With r2SCAN + SOC, we obtain for p-type transport in RuSbP (Pmn2_1, #31) (remark: The undoped crystal's own electrons and holes change the coefficient by 10 μV/K or more up to 10¹⁸ per cm³ at 300 K, up to 10²⁰ at 600 K and up to 10²⁰ at 900 K, and the second set's often at heavier doping and lower temperature too. Those values hang on the gap, and on giving electrons and holes the same relaxation time. r2SCAN usually makes a gap too narrow. HSE06 gives these bands a gap of 0.61 eV) a largest ratio of power factor to scattering time at 300 K of 11 ×10¹⁰ W/(m K² s), a largest ratio of power factor to scattering time at 600 K of 43 ×10¹⁰ W/(m K² s) and a largest ratio of power factor to scattering time at 900 K of 76 ×10¹⁰ W/(m K² s).
Calculations on mobile electrons in AgMg2AlS4 (I-42m, #121) with HSE06 + SOC yield a largest ratio of power factor to scattering time at 300 K of 2.1 ×10¹⁰ W/(m K² s), a largest ratio of power factor to scattering time at 600 K of 5.7 ×10¹⁰ W/(m K² s) and a largest ratio of power factor to scattering time at 900 K of 12 ×10¹⁰ W/(m K² s).
Calculations on p-type transport in calcite-type MgCO3 with HSE06 + SOC yield a largest ratio of power factor to scattering time at 300 K of 45 ×10¹⁰ W/(m K² s), a largest ratio of power factor to scattering time at 600 K of 64 ×10¹⁰ W/(m K² s) and a largest ratio of power factor to scattering time at 900 K of 68 ×10¹⁰ W/(m K² s).
Calculations on p-type transport in Sr2CaO3 (P-3m1, #164) with r2SCAN + SOC yield a largest ratio of power factor to scattering time at 300 K of 27 ×10¹⁰ W/(m K² s), a largest ratio of power factor to scattering time at 600 K of 69 ×10¹⁰ W/(m K² s) and a largest ratio of power factor to scattering time at 900 K of 84 ×10¹⁰ W/(m K² s).
With r2SCAN + SOC, we obtain for p-type transport in CaPtF6 (R-3, #148) (remark: The holes are so heavy that they may hop rather than move in bands, which the calculation assumes) a largest ratio of power factor to scattering time at 300 K of 5.1 ×10¹⁰ W/(m K² s), a largest ratio of power factor to scattering time at 600 K of 3.5 ×10¹⁰ W/(m K² s) and a largest ratio of power factor to scattering time at 900 K of 2.6 ×10¹⁰ W/(m K² s).
Calculations on mobile electrons in CaP (P-62m, #189) with r2SCAN + SOC (remark: The undoped crystal's own electrons and holes change the coefficient by 10 μV/K or more up to 10¹⁸ per cm³ at 600 K and up to 10¹⁹ at 900 K, and the second set's often at heavier doping and lower temperature too. Those values hang on the gap, and on giving electrons and holes the same relaxation time. r2SCAN usually makes a gap too narrow. HSE06 gives these bands a gap of 0.97 eV) yield a maximum power factor divided by relaxation time at 300 K with a Seebeck coefficient magnitude of at least 100 μV/K of 14 ×10¹⁰ W/(m K² s).
With r2SCAN + SOC, we obtain for p-type transport in Ag5BiF8 (I-4m2, #119) (remark: The holes are so heavy that they may hop rather than move in bands, which the calculation assumes) a largest ratio of power factor to scattering time at 300 K of 12 ×10¹⁰ W/(m K² s), a largest ratio of power factor to scattering time at 600 K of 14 ×10¹⁰ W/(m K² s) and a largest ratio of power factor to scattering time at 900 K of 14 ×10¹⁰ W/(m K² s).
Calculations on mobile electrons in hexagonal WSi2 (P6_222, #180) with HSE06 + SOC yield a largest ratio of power factor to scattering time at 300 K of 24 ×10¹⁰ W/(m K² s), a largest ratio of power factor to scattering time at 600 K of 66 ×10¹⁰ W/(m K² s) and a largest ratio of power factor to scattering time at 900 K of 98 ×10¹⁰ W/(m K² s).
Calculations on electrons in In2GeSe (I-42d) with HSE06 + SOC yield a largest ratio of power factor to scattering time at 300 K of 0.70 ×10¹⁰ W/(m K² s), a largest ratio of power factor to scattering time at 600 K of 2.0 ×10¹⁰ W/(m K² s) and a largest ratio of power factor to scattering time at 900 K of 3.7 ×10¹⁰ W/(m K² s).
Calculations on p-type transport in Sr2Bi2O2Se3 (C2/m, #12) with HSE06 + SOC yield a maximum power factor divided by relaxation time at 300 K with a Seebeck coefficient magnitude of at least 100 μV/K of 7.6 ×10¹⁰ W/(m K² s).
With HSE06 + SOC, we obtain for electrons in YAgO2 (P63/mmc) a largest ratio of power factor to scattering time at 600 K of 9.7 ×10¹⁰ W/(m K² s).
Calculations on mobile electrons in MgBe2Se3 (Cc, #9) with r2SCAN + SOC yield a largest ratio of power factor to scattering time at 300 K of 6.2 ×10¹⁰ W/(m K² s), a largest ratio of power factor to scattering time at 600 K of 20 ×10¹⁰ W/(m K² s) and a largest ratio of power factor to scattering time at 900 K of 36 ×10¹⁰ W/(m K² s).
With r2SCAN + SOC, we obtain for p-type transport in GaAsO4 (C222_1, #20) (remark: The holes are so heavy that they may hop rather than move in bands, which the calculation assumes) a largest ratio of power factor to scattering time at 300 K of 13 ×10¹⁰ W/(m K² s), a largest ratio of power factor to scattering time at 600 K of 14 ×10¹⁰ W/(m K² s) and a largest ratio of power factor to scattering time at 900 K of 14 ×10¹⁰ W/(m K² s).
Calculations on mobile electrons in AgB3O5 (Pna2_1, #33) with HSE06 + SOC yield a largest ratio of power factor to scattering time at 300 K of 3.9 ×10¹⁰ W/(m K² s), a largest ratio of power factor to scattering time at 600 K of 9.8 ×10¹⁰ W/(m K² s) and a largest ratio of power factor to scattering time at 900 K of 16 ×10¹⁰ W/(m K² s).
Calculations on mobile electrons in defect chalcopyrite HgGa2Se4 (I-4, #82) with r2SCAN + SOC yield a largest ratio of power factor to scattering time at 300 K of 1.6 ×10¹⁰ W/(m K² s), a largest ratio of power factor to scattering time at 600 K of 5.5 ×10¹⁰ W/(m K² s) and a largest ratio of power factor to scattering time at 900 K of 14 ×10¹⁰ W/(m K² s).
With r2SCAN + SOC, we obtain for mobile electrons in CdZnSi2P4 (I-4, #82) a largest ratio of power factor to scattering time at 300 K of 11 ×10¹⁰ W/(m K² s), a largest ratio of power factor to scattering time at 600 K of 33 ×10¹⁰ W/(m K² s) and a largest ratio of power factor to scattering time at 900 K of 64 ×10¹⁰ W/(m K² s).
Calculations on p-type transport in Cu2ZnSnTeSe3 (Cm, #8) with r2SCAN + SOC (remark: The undoped crystal's own electrons and holes change the coefficient by 10 μV/K or more up to 10¹⁹ per cm³ at 300 K, up to 10²⁰ at 600 K and up to 10²⁰ at 900 K, and the second set's often at heavier doping and lower temperature too. Those values, of which some even have their sign reversed, hang on the overlap, and on giving electrons and holes the same relaxation time. r2SCAN can close a real gap. HSE06 gives these bands a gap of 0.48 eV) yield a largest ratio of power factor to scattering time at 300 K of 10 ×10¹⁰ W/(m K² s), a largest ratio of power factor to scattering time at 600 K of 35 ×10¹⁰ W/(m K² s) and a largest ratio of power factor to scattering time at 900 K of 60 ×10¹⁰ W/(m K² s).
With r2SCAN + SOC, we obtain for mobile electrons in In2WO6 (P4_2/mnm, #136) a largest ratio of power factor to scattering time at 300 K of 3.7 ×10¹⁰ W/(m K² s), a largest ratio of power factor to scattering time at 600 K of 10 ×10¹⁰ W/(m K² s) and a largest ratio of power factor to scattering time at 900 K of 18 ×10¹⁰ W/(m K² s).
With HSE06 + SOC, we obtain for mobile electrons in ilmenite MgTiO3 a largest ratio of power factor to scattering time at 300 K of 30 ×10¹⁰ W/(m K² s), a largest ratio of power factor to scattering time at 600 K of 37 ×10¹⁰ W/(m K² s) and a largest ratio of power factor to scattering time at 900 K of 38 ×10¹⁰ W/(m K² s).
With HSE06 + SOC, we obtain for p-type transport in Al4TiO8 (C2/m, #12) (remark: The holes are so heavy that they may hop rather than move in bands, which the calculation assumes) a largest ratio of power factor to scattering time at 300 K of 11 ×10¹⁰ W/(m K² s), a largest ratio of power factor to scattering time at 600 K of 19 ×10¹⁰ W/(m K² s) and a largest ratio of power factor to scattering time at 900 K of 26 ×10¹⁰ W/(m K² s).
Calculations on mobile electrons in SbAsTe3 (C2/m, #12) with r2SCAN + SOC (remark: The undoped crystal's own electrons and holes change the coefficient by 10 μV/K or more up to 10¹⁸ per cm³ at 300 K, up to 10¹⁹ at 600 K and up to 10²⁰ at 900 K, and the second set's often at heavier doping and lower temperature too. Those values hang on the gap, and on giving electrons and holes the same relaxation time. r2SCAN usually makes a gap too narrow. HSE06 gives these bands a gap of 0.35 eV) yield a maximum power factor divided by relaxation time at 300 K with a Seebeck coefficient magnitude of at least 100 μV/K of 9.3 ×10¹⁰ W/(m K² s).
With r2SCAN + SOC, we obtain for p-type transport in P (P-3m1, #164) (remark: The undoped crystal's own electrons and holes change the coefficient by 10 μV/K or more up to 10¹⁹ per cm³ at 600 K and up to 10²⁰ at 900 K, and the second set's often at heavier doping and lower temperature too. Those values, of which some even have their sign reversed, hang on the gap, and on giving electrons and holes the same relaxation time. r2SCAN usually makes a gap too narrow. HSE06 gives these bands a gap of 0.81 eV) a largest ratio of power factor to scattering time at 300 K of 14 ×10¹⁰ W/(m K² s), a largest ratio of power factor to scattering time at 600 K of 28 ×10¹⁰ W/(m K² s) and a largest ratio of power factor to scattering time at 900 K of 42 ×10¹⁰ W/(m K² s).
With HSE06 + SOC, we obtain for mobile electrons in ScCuGe (P-62m, #189) a largest ratio of power factor to scattering time at 300 K of 1.6 ×10¹⁰ W/(m K² s), a largest ratio of power factor to scattering time at 600 K of 3.1 ×10¹⁰ W/(m K² s) and a largest ratio of power factor to scattering time at 900 K of 3.1 ×10¹⁰ W/(m K² s).
With HSE06 + SOC, we obtain for p-type transport in Ca3Te2Se (Immm, #71) a maximum power factor divided by relaxation time at 300 K with a Seebeck coefficient magnitude of at least 100 μV/K of 2.9 ×10¹⁰ W/(m K² s).
Calculations on mobile electrons in Sr2ScNbO6 (C2/m, #12) with r2SCAN + SOC yield a largest ratio of power factor to scattering time at 300 K of 25 ×10¹⁰ W/(m K² s), a largest ratio of power factor to scattering time at 600 K of 63 ×10¹⁰ W/(m K² s) and a largest ratio of power factor to scattering time at 900 K of 95 ×10¹⁰ W/(m K² s).
With HSE06 + SOC, we obtain for mobile electrons in GaH2(BH4) (C2/c, #15) a largest ratio of power factor to scattering time at 300 K of 9.5 ×10¹⁰ W/(m K² s), a largest ratio of power factor to scattering time at 600 K of 23 ×10¹⁰ W/(m K² s) and a largest ratio of power factor to scattering time at 900 K of 30 ×10¹⁰ W/(m K² s).
Calculations on holes in LaGaO3 (Imma) with HSE06 + SOC yield a largest ratio of power factor to scattering time at 300 K of 54 ×10¹⁰ W/(m K² s), a largest ratio of power factor to scattering time at 600 K of 82 ×10¹⁰ W/(m K² s) and a largest ratio of power factor to scattering time at 900 K of 91 ×10¹⁰ W/(m K² s).
Calculations on p-type transport in Ag3PTe4 (Pmn2_1, #31) with HSE06 + SOC yield a maximum power factor divided by relaxation time at 600 K with a Seebeck coefficient magnitude of at least 100 μV/K of 8.5 ×10¹⁰ W/(m K² s).
With r2SCAN + SOC, we obtain for p-type transport in Ca2HfO4 (Pbam, #55) a largest ratio of power factor to scattering time at 300 K of 12 ×10¹⁰ W/(m K² s), a largest ratio of power factor to scattering time at 600 K of 21 ×10¹⁰ W/(m K² s) and a largest ratio of power factor to scattering time at 900 K of 26 ×10¹⁰ W/(m K² s).
With r2SCAN + SOC, we obtain for p-type transport in CdSiAsP (I2_12_12_1, #24) a maximum power factor divided by relaxation time at 300 K with a Seebeck coefficient magnitude of at least 100 μV/K of 18 ×10¹⁰ W/(m K² s).
Calculations on mobile electrons in Zr3Pd4As4 (Pm, #6) with r2SCAN + SOC (remark: The undoped crystal's own electrons and holes change the coefficient by 10 μV/K or more up to 10²¹ per cm³ at 300 K, up to 10²¹ at 600 K and up to 10²¹ at 900 K, and the second set's often at heavier doping and lower temperature too. Those values, of which some even have their sign reversed, hang on the overlap, and on giving electrons and holes the same relaxation time. r2SCAN can close a real gap. HSE06 gives these bands no gap) yield a largest ratio of power factor to scattering time at 300 K of 0.74 ×10¹⁰ W/(m K² s), a largest ratio of power factor to scattering time at 600 K of 2.3 ×10¹⁰ W/(m K² s) and a largest ratio of power factor to scattering time at 900 K of 2.3 ×10¹⁰ W/(m K² s).
With r2SCAN + SOC, we obtain for p-type transport in CsMnO4 (Pnma, #62) (remark: The holes are so heavy that they may hop rather than move in bands, which the calculation assumes) a largest ratio of power factor to scattering time at 300 K of 8.0 ×10¹⁰ W/(m K² s) and a largest ratio of power factor to scattering time at 600 K of 8.8 ×10¹⁰ W/(m K² s).